Crystal	Symmetry	System	Theory	Surface energy [J/m²]
LaAuAs	P3m1, No. 156	(11$\bar{2}$0) slab, slab thickness = 4.4 Å	DFT-PBEsol	1.0
YAgGeTe$_3$	R3m, No. 160	(01$\bar{1}$8) slab	DFT-r2SCAN	0.3